Simulation summary

According to DFT-r2SCAN, orthorhombic Pd3Sb (space group Pmmn, no. 59) has a volume of the conventional unit cell (8 atoms) of 130.1 Å³ and a volume per atom of 16.26 Å³.

At the DFT-HSE06 level, Ir3Ru (space group P4/mmm) shows a volume of the conventional unit cell (4 atoms) of 55.17 Å³.

According to DFT-r2SCAN, rhombohedral LiBa4Au2 (space group R-3m, no. 166) has a volume of the conventional unit cell (hexagonal axes, Z = 3) of 993.9 Å³ and a volume per atom of 47.33 Å³.

At the GFN1-xTB (tight binding) level, Cu2ZnICl3 (space group Cm) shows a volume of the conventional unit cell (14 atoms) of 353.2 Å³.

At the HSE06+D3 level, LiCuCdGeS4 (space group I-4) shows a volume of the conventional unit cell (16 atoms) of 314.7 Å³.

At the DFT-r2SCAN level, monoclinic Ta2VN5 (space group P21/c, no. 14) shows a volume of the conventional unit cell of 390.1 Å³ and a number of atoms in the cell of 32.

According to DFT-r2SCAN, Ba3Sr5S8 (space group Amm2) has a volume of the conventional unit cell (32 atoms) of 947.2 Å³.

According to DFT-r2SCAN, LiNbO3-type FeGaO3 (space group R3c) has a volume of the conventional unit cell (hexagonal axes, 30 atoms) of 295.5 Å³ and a volume per atom of 9.850 Å³.

At the rev-vdW-DF2 level, cubic GaTe (gallium telluride) (space group F-43m, no. 216) shows a volume of the conventional unit cell of 284.3 Å³ and a number of formula units Z of 4.

At the DFT-r2SCAN level, trigonal ZnHfN2 (space group P3m1, no. 156) shows a volume of the conventional unit cell (4 atoms) of 47.98 Å³ and a volume per atom of 11.99 Å³.

At the DFT-r2SCAN level, K2Al2P2S (space group C2/m) shows a volume of the conventional unit cell (Z = 2) of 340.9 Å³.

According to DFT-r2SCAN, orthorhombic NbV5 (space group Cmmm, no. 65) has a volume of the conventional unit cell of 169.3 Å³ and a number of formula units Z of 2.

At the DFT-HSE06 level, zinc-blende indium antimonide (space group F-43m, no. 216) shows a volume of the conventional unit cell (8 atoms) of 280.5 Å³.

According to PET-OMat-S (machine-learned potential), orthorhombic Au2Pd2SnBi (space group Cmcm, no. 63) has a volume of the conventional unit cell (Z = 4) of 494.8 Å³.

According to PET-OMAD-S (machine-learned potential), tetragonal TiAgAl6 (space group P4/mmm, no. 123) has a volume of the conventional unit cell (Z = 1) of 127.2 Å³.

According to r2SCAN+rVV10, orthorhombic Y4O4S3 (space group Amm2, no. 38) has a volume of the conventional unit cell of 367.8 Å³ and a number of atoms in the cell of 22.

According to DFT-r2SCAN, trigonal ScGeBO5 (space group P31, no. 144) has a volume of the conventional unit cell (Z = 3) of 247.9 Å³ and a volume per atom of 10.33 Å³.

According to DFT-r2SCAN, tetragonal Ba2GeO4 (barium orthogermanate) (space group I4/mmm, no. 139) has a volume of the conventional unit cell of 208.0 Å³ and a number of formula units Z of 2.

At the DFT-HSE06 level, VCr2InB4 (space group Pmmm) shows a volume of the conventional unit cell of 75.49 Å³ and a number of atoms in the cell of 8.

At the DFT-r2SCAN level, orthorhombic SrLuCuSe2S (space group Cmcm, no. 63) shows a volume of the conventional unit cell of 541.9 Å³, a number of atoms in the cell of 24 and a volume per atom of 22.58 Å³.

According to DFT-PBEsol, tetragonal PdPtAgZn (space group I4/mmm, no. 139) has a volume of the conventional unit cell (Z = 4) of 235.6 Å³ and a volume per atom of 14.73 Å³.

According to DFT-PBEsol, tetragonal Co2NiCu (space group I4/mmm, no. 139) has a volume of the conventional unit cell (8 atoms) of 85.71 Å³.

At the DFT-r2SCAN level, Ba2YBiO6 (space group R-3) shows a volume of the conventional unit cell (hexagonal axes, Z = 3) of 475.8 Å³ and a volume per atom of 15.86 Å³.

At the DFT-PBEsol level, orthorhombic Ca2MgIn3Zn4 (space group C222, no. 21) shows a volume of the conventional unit cell (Z = 2) of 434.9 Å³ and a volume per atom of 21.74 Å³.